{"formula": "InP", "sg": "P4/nmm", "case": "sheet, 1 layer", "xc": "PBE+D3(BJ)", "cleavage energy E_cl [J/m²]": 0.83}
{"formula": "cadmium chloride (CdCl2)", "sg": "P-4m2, tetragonal", "case": "2D form, 1 monolayer", "xc": "DFT-LDA", "cleavage energy E_cl [J/m²]": 0.27}
{"formula": "MgCl2", "sg": "Pmma", "case": "sheet, 1 layer", "xc": "rev-vdW-DF2", "cleavage energy E_cl [J/m²]": 0.20}
{"formula": "3R-molybdenum disulfide", "sg": "R3m, rhombohedral", "case": "2D form, 5 layers thick", "xc": "SevenNet-l3i5+D3(BJ) (machine-learned potential)", "cleavage energy E_cl [J/m²]": 0.56}
{"formula": "ordered In0.5Ga0.5Se", "sg": "P63mc, hexagonal", "case": "2D form, 2 layers thick", "xc": "PBE+D3(BJ)", "cleavage energy E_cl [J/m²]": 0.31}
{"formula": "m-gallium telluride", "case": "2D form, 1 monolayer", "xc": "PBE+D3(BJ)", "cleavage energy E_cl [J/m²]": 0.32}
{"formula": "α-PbO", "sg": "P4/nmm", "case": "sheet, 4 layers", "xc": "rev-vdW-DF2", "cleavage energy E_cl [J/m²]": 0.29}
{"formula": "ordered W0.5Mo0.5Te2", "sg": "Cm, monoclinic", "case": "2D form, 2 layers thick", "xc": "PBE+D3(BJ)", "cleavage energy E_cl [J/m²]": 0.61}